Simulation summary

Formula; Symmetry; System; Theory; Remark; Result
tetragonal GeO₄Ti; I4₁/a, tetragonal; -; r2SCAN; doubtful; hole mass (harmonic mean over directions) 1.356 m_e
Cs2ThCl6; P-3m1; -; r2SCAN+rVV10; -; "quadrupole coupling size (Th) 769 MHz; highest NQR line (Th) 231 MHz; field gradient Vzz (Cl) 2.24 ×10²¹ V/m²; field gradient's asymmetry (Cl) 0.64; quadrupole coupling size (Cl) 4.42 MHz; highest NQR line (Cl) 2.35 MHz"
tetragonal SbSe₃Sm₄; I4/mmm, tetragonal; -; HSE06; doubtful: the cells may be in different spin or electronic states, so their differences needn't come from the stated change; net magnetic moment 2.86 μB/atom
tetragonal GeSiSn₂; I4̄2d, tetragonal; -; r2SCANh; -; calculated band gap 0.71 eV
monoclinic O₆RuTiY; C2/m, monoclinic; -; HSE06; -; "electronic permittivity 5.32; lowest optical vibration at Γ 50 cm⁻¹; highest vibration at Γ, with the longitudinal shift 760 cm⁻¹; static birefringence 2.34; lowest polar vibration 146 cm⁻¹"
trigonal CN₂O₂Pu₂; P3̄m1, trigonal; -; r2SCAN; -; electron mass (in the ab plane) 8.2 m_e
tetragonal Al₄Co₃Mn; P4/mmm, tetragonal; -; r2SCAN; -; "nearest neighbours (Co–Al) 2.44 Å; nearest neighbours (Mn–Al) 2.60 Å"
tetragonal Au₄BaMg₄; P4₂/nmc, tetragonal; -; r2SCAN; -; states at Fermi level with spin-orbit coupling 0.35 per eV per atom
monoclinic Cl₆K₃Pm; P2₁/c, monoclinic; -; r2SCAN+rVV10; -; "electron density of states mass 17 m_e; effective density of conduction states at 300 K 1.7e+21 per cm³; distance to the next conduction band 0.00 eV; hole mass 17 m_e; hole density of states mass 20 m_e; effective density of valence states at 300 K 2.3e+21 per cm³"
monoclinic Bi₂Co₂HfTi; Pm, monoclinic; -; r2SCAN; -; distance to the next valence band 0.00 eV
orthorhombic BaNb₂O₆; Pbam, orthorhombic; N-for-O substitution, Wyckoff site 4h, x = 0.11, y = 0.8, z = 0.5, growth conditions giving the lowest defect formation energy; r2SCAN with HSE06 band edges; -; "formation energy with Fermi level at valence band top (charge 0) 2.59 eV; formation energy with Fermi level at valence band top (charge -1) 4.23 eV"
orthorhombic Ge₄Ir₂ScY; Immm, orthorhombic; Ir-193 Moessbauer spectrometry; r2SCAN; -; isomer shift against Ir metal (Ir) 0.27 mm/s
monoclinic Cs₂SbTl; P2₁/m, monoclinic; -; r2SCAN+rVV10; -; volume 47.9 Å³/atom
rhombohedral Co₂Cu₂Pt₃; R3m, rhombohedral; -; PET-OMat-S (machine-learned potential); -; "shear modulus (Hill average) 81.15 GPa; Young's modulus (Hill average) 212.8 GPa; elastic constant C11 342.5 GPa; elastic constant C12 135.1 GPa; elastic constant C13 111.3 GPa; elastic constant C33 295.0 GPa"
trigonal Ca₃Cu₂P₄Pb₂; P3̄m1, trigonal; -; vdW-DF3-opt2; -; net magnetic moment 0.00 μB/atom
interface between Nb(110) and Sr-terminated SrSnO₃(010); -; -; r2SCAN+rVV10; this method failed its lab check; "work of separation 1.25 J/m²; work of adhesion (at most twice the metal's surface energy) 1.25 J/m²; contact angle 120 degrees"
orthorhombic CoScZn; Pnma, orthorhombic; -; r2SCAN; -; "mean Bader charge (Sc) 1.49 e; mean Bader charge (Co) -1.10 e; mean Bader charge (Zn) -0.40 e"
monoclinic Li₂PbS₂Se₂Si; C2, monoclinic; -; r2SCAN; -; volume 22.1 Å³/atom
layered perovskite Li₂O₇SrTa₂; I4/mmm, tetragonal; -; r2SCAN; -; mean electron effective mass 0.46 m_e
K(110) on SiC(10−10) (4H structure); -; -; r2SCAN+rVV10 with HSE06 band edges; -; electron barrier 1.57 eV
Ag2TeS3; Cc; -; r2SCAN; -; elastic constant (C46) 5.2 GPa
orthorhombic Ge₃SeTe₂; Pmmn, orthorhombic; hole-type charge carriers; HSE06 + SOC; -; "Seebeck coefficient at 300 K (doping 1e+18 per cm³) 377 μV/K; Seebeck coefficient at 300 K (doping 1e+19 per cm³) 191 μV/K; Seebeck coefficient at 300 K (doping 1e+20 per cm³) 71 μV/K; Seebeck coefficient at 300 K (doping 1e+21 per cm³) 37 μV/K"
normal spinel In₂MgS₄; -; 300 K; r2SCAN; -; "median free path (heat carriers) 140 nm; median speed (heat carriers) 2.9 km/s; median lifetime (heat carriers) 55 ps"
monoclinic Mn₄O₈Sr; C2/m, monoclinic; 300 K; r2SCAN+U; -; "median speed (heat carriers along the worst direction) 2.6 km/s; median lifetime (heat carriers along the worst direction) 16 ps"